Computed values

Rh4La2GeSi3 [No. 115]
functional: r2SCAN meta-GGA
density of states at the Fermi level: 0.55 per eV per atom

FrGdZnTe3 (francium gadolinium zinc telluride) [No. 63]
functional: r2SCAN+rVV10
CBM effective mass: 1.60 m0

CdFeTi(PO4)3 [R3c]
functional: r2SCAN+U
average volume per atom: 12.7 Å3/atom

TaO2 [I41/a], (110) surface, 3.4 Å film
functional: DFT (PBEsol)
density of states N(E) averaged over approximately E_F ± 0.2 eV: 0.478 states/eV per atom

In6MoO12 (indium molybdenum oxide) [No. 148], molybdenum-on-indium antisite (Mo_In)
functional: HSE06 hybrid DFT
remark: further charges may be stable
(3+/2+) triple donor level above the valence band: 2.64 eV
(3+/2+) triple donor level below the conduction band: 1.03 eV
(2+/0) transition level above the valence band: 3.07 eV
(2+/0) transition level below the conduction band: 0.60 eV

La-Pd-Ga-Al compound LaPdGaAl2, (100) film, film thickness ca. 9 Å, Miller indices {100} in the underlying tetragonal lattice, Si substitution at the outermost Al positions
functional: DFT (PBEsol)
E_vac − E_F: 3.86 eV

KNaTiO3 [C2/c], at 300 K
functional: r2SCAN meta-GGA
median phonon mean free path for heat conduction: 13 nm
median velocity of the phonons responsible for heat conduction: 3.1 km/s
median τ of heat-carrying phonons: 4.5 ps

La2PdIrO6 (lanthanum palladium iridium oxide) [No. 14]
functional: r2SCAN meta-GGA
D_calc: 8.26 g/cm³
energy relative to the most stable decomposition products: 46 meV per atom
cohesive energy E_c: 5.87 eV atom⁻¹

thallium in aluminum at 600 K
functional: r2SCAN meta-GGA
grain boundary segregation free energy: -0.780 eV
E_seg at the most stable site: -1.06 eV
volume misfit of the solute atom: 13.0 Å^3

CaCu2S2 (calcium copper sulfide) [No. 164], (10-11) surface, Cu-terminated, with S beneath, from the bulk band edges
functional: HSE06 hybrid DFT
surface electron affinity (EA): 2.10 eV

InGa2AlO6 (indium gallium aluminum oxide) [No. 33]
functional: r2SCAN meta-GGA
E_f: -2.29 eV atom⁻¹

La-Fe-Al compound LaFe5Al7 [No. 44]
functional: r2SCAN meta-GGA
La 5d partial density of states at the Fermi level per eV per La atom: 0.54
La 4f partial density of states at the Fermi level per eV per La atom: 0.067
Fe 3d partial density of states at the Fermi level per eV per Fe atom: 0.78
Al 3p partial density of states at the Fermi level per eV per Al atom: 0.21

MgTi3N4 (magnesium titanium nitride) [No. 65], neutral magnesium vacancy defect (Vac_Mg), Mg-rich conditions
functional: r2SCAN meta-GGA
defect formation energy without geometry optimisation: 3.01 eV
change in net magnetic moment: 0.0 μ_B

PtSe2F [No. 2], T = 300 K
functional: r2SCAN+rVV10
median phonon mean free path for heat conduction: 28 nm
median velocity of the phonons responsible for heat conduction: 2.1 km/s
median τ of heat-carrying phonons: 12 ps

Cu4AlGaS6 (copper aluminum gallium sulfide) [No. 8]
functional: r2SCAN meta-GGA
lowest optical-branch frequency at the BZ center (negative for an imaginary mode): 72.28 cm^-1

Y6Sn2TeSe3 [C2/m]
functional: r2SCAN+rVV10
density of states at the Fermi level: 0.30 per eV per atom

Rh-Co-Pt compound Rh6CoPt [No. 65]
functional: r2SCAN meta-GGA
D_calc: 13.20 g/cm³
average nearest-neighbor distance ⟨d_NN⟩: 2.659 Å
a: 5.386 Å
lattice constant b: 7.556 Å
cell length c: 5.387 Å
average distance from the Co site to its 12 nearest neighbors: 2.677 Å

CaPd2As2 (calcium palladium arsenide) [No. 139]
functional: DFT (PBEsol)
remark: without LO-TO splitting
highest optical phonon frequency at Γ: 249 cm^-1

Ba2UAs3 (barium uranium arsenide) [No. 12]
functional: r2SCAN+rVV10
splitting between the top valence band and the next same-spin band: 0.00 eV

L10 FePt [P4/mmm], +3% uniaxial strain along [100]
functional: PBEsol+DMFT
largest screened d-shell local moment in the paramagnetic phase: 2.722 μ_B
largest instantaneous d-shell moment m_inst: 2.907 μ_B

HgNa2SiS2Se2 [No. 42]
functional: r2SCAN meta-GGA
average volume per atom: 26.3 Å3/atom

RbFeS2 (rubidium iron sulfide) [No. 71]
functional: r2SCAN + SOC
magnetocrystalline anisotropy K: 0.090 MJ/m³
magnetocrystalline anisotropy energy: 0.058 meV per magnetic atom

YBi2ScO6 (yttrium bismuth scandium oxide) [No. 146]
functional: r2SCAN meta-GGA
band-gap shift per unit pressure: -22.2 meV/GPa
calculated change in band gap per unit volumetric strain: 1.38 eV
calculated volume deformation potential of the minimum direct band gap: 1.83 eV
hydrostatic bulk modulus: 62.1 GPa

Zr-Ta-Ru compound ZrTaRu2 [No. 123]
functional: SevenNet-0 (machine-learned potential)
lowest optical-branch frequency at the BZ center (negative for an imaginary mode): 59.79 cm^-1

Ag2CuO2 (silver copper oxide) [No. 71]
functional: r2SCAN+U
Bader partial charge averaged over Ag sites: 0.55 e
Bader partial charge averaged over Cu sites: 1.03 e
Bader partial charge averaged over O sites: -1.07 e

tin substituted for gallium or indium at the interface between In0.25Ga0.75As and the GaAs(001) substrate, impurity sheet density 1.56×10¹⁴ cm⁻²
functional: HSE06 hybrid DFT
ΔE_seg (GaAs bulk → interface): -0.07 eV
ΔE_seg (In0.25Ga0.75As bulk → interface): 0.06 eV
partitioning energy (bulk In0.25Ga0.75As minus bulk GaAs): -0.13 eV

Nb-Pd-Al compound NbPd2Al [No. 123]
functional: r2SCAN meta-GGA
average volume per atom: 15.1 Å3/atom

Sr-Ca-Cu compound SrCaCu [No. 63]
functional: r2SCAN meta-GGA
E_f: -0.06 eV atom⁻¹

Ag2FeGeSe4 [Pmn21], (010) surface, ending in Ag2Se2 over FeGeSe
functional: r2SCAN meta-GGA
displacement of surface selenium atoms away from the middle of the slab: 0.15 Å
displacement of surface silver atoms away from the middle of the slab: -0.64 Å

Mo3Pd2N (molybdenum palladium nitride) [No. 213], dilute Nb solute
functional: r2SCAN meta-GGA
remark: it replaces Mo
solution enthalpy at the solid solubility limit: 0.60 eV
solute misfit volume: 2.1 Å³ per solute atom

In2Cs2TeS3 [No. 15]
functional: r2SCAN+rVV10
incompressibility: 22 GPa

Y2IrSi2 (yttrium iridium silicide) [No. 12], rhodium dopant on an iridium site (Rh_Ir), 1/6 substitution
functional: r2SCAN+rVV10
density of states N(E) averaged over approximately E_F ± 0.4 eV: 0.559 states/eV per atom